Calculations on rhombohedral GeP2S6 (space group R3) (at 600 K) with r2SCAN+rVV10 yield a median group speed of heat-carrying modes in the direction of best heat conduction of 3.0 km s⁻¹ and a median lifetime of heat-carrying phonons along the direction of highest thermal conductivity of 8.8 ps.

With r2SCAN with HSE06 band edges, we obtain for an O_i center in triclinic La2W2O9 a triple donor level (3+/2+) above Ev of 0.80 eV, a triple donor level (3+/2+) below Ec of 3.69 eV, a double donor level (2+/+) above Ev of 1.16 eV, a double donor level (2+/+) below Ec of 3.33 eV, a donor level (+/0) above Ev of 1.37 eV and a donor level (+/0) below Ec of 3.12 eV.

Calculations on tetragonal Pd12SiBi3 (space group P4/mmm) with r²SCAN yield a partial DOS of Pd 4d states at EF per eV and Pd atom of 0.52, a partial DOS of Si 3p states at EF per eV and Si atom of 0.38, a partial DOS of Bi 6s states at EF per eV and Bi atom of 0.058 and a partial DOS of Bi 6p states at EF per eV and Bi atom of 1.02.

With r2SCAN+rVV10, we obtain for BaSrHfS4 (space group I4mm) an effective mass of electrons in the (001) plane of 0.19 m0.

Calculations on orthorhombic Sr2CuF6 (space group Pba2) with r2SCAN+U yield a magnetization of 0.087 T.

Calculations on the Si 2p core level of Ge3Si (space group P-4m2) (reference: silicon, in space group 227) with r²SCAN yield an electron binding energy with the valence band edge Ev taken as zero of 99.34 eV, a core-level ΔEb of 0.55 eV, an initial-state contribution to the core-level shift of 0.74 eV and a final-state contribution to the core-level shift of -0.19 eV.

Calculations on Ru5Si3(010) on a Si(110) substrate with r2SCAN+rVV10 (remark: this method failed a lab check: work of separation) yield an interfacial work of separation of 4.19 J m⁻².

With r²SCAN, we obtain for orthorhombic CdBeSe2 (space group Pna2_1) a dNN(Be–Se) of 2.24 Å and a dNN(Cd–Se) of 2.64 Å.

Calculations on Zn3MnS4 (space group P-43m) with r²SCAN yield an elastic modulus c11 of 97.8 GPa, an elastic modulus c12 of 61.5 GPa and an elastic modulus c44 of 41.2 GPa.

With r²SCAN, we obtain for tetragonal Sr2Ag3Ga4Al (space group P-4m2) an EFG tensor eigenvalue Vzz for Sr of 2.47 ×10²¹ V/m², an asymmetry parameter of the electric field gradient at Sr of 0.25, a modulus of the strontium nuclear quadrupole coupling e²Qq/h of 18.2 MHz, a highest zero-field quadrupole resonance frequency of the Sr nuclei of 3.02 MHz, an EFG tensor eigenvalue Vzz for Al of -0.98 ×10²¹ V/m² and an asymmetry parameter of the electric field gradient at Al of 0.00.

With HSE, we obtain for a Dy_Mg center in orthorhombic Mg3MoN4 (space group Pmn2_1) (site 2a at 0 0.16 0) (remark: further charges may be stable; 4f levels left out) a donor level (+/0) above Ev of 3.46 eV and a donor level (+/0) below Ec of 0.80 eV.

Calculations on tetragonal CaLaPt5Ge2 (space group P4/mmm) with r²SCAN yield a free-carrier plasma frequency of 3.22 eV, an rms electron group velocity at EF of 4.59 ×10⁵ m/s, a ρ0λ product of 24.5 ×10⁻¹⁶ Ω m², a minimum plasma energy ħω_p of 2.80 eV, a maximum Drude plasma frequency of 3.40 eV and a ρ × λ (best axis) of 21.6 ×10⁻¹⁶ Ω m².

Calculations on TaNi3 (space group P21/m) with r²SCAN yield an elastic modulus c44 of 71.6 GPa, an elastic modulus c55 of 83.9 GPa, an elastic modulus c66 of 94.7 GPa, an elastic modulus c15 of 10.8 GPa, an elastic modulus c25 of -11.1 GPa and an elastic modulus c35 of -1.0 GPa.

With HSE06 with spin–orbit coupling, we obtain for Ge2SeS (space group R3m) an a-axis Seebeck coefficient αa (undoped, T = 300 K) of -784 μV/K, an a-axis Seebeck coefficient αa (undoped, T = 600 K) of -440 μV/K, an a-axis Seebeck coefficient αa (undoped, T = 900 K) of -315 μV/K, a Seebeck coefficient Sc of the undoped material at 600 K of 238 μV/K and a Seebeck coefficient Sc of the undoped material at 900 K of 167 μV/K.

With r2SCAN+rVV10, we obtain for In3TeSe3 (space group R-3) a density of states at the Fermi level of 0.20 per eV per atom.

With GGA-PBEsol, we obtain for tetragonal Mn4Co2SnSi (space group P-4m2) (1 + 1 superlattice) (remark: doubtful) a V/N of 11.8 A^3/atom.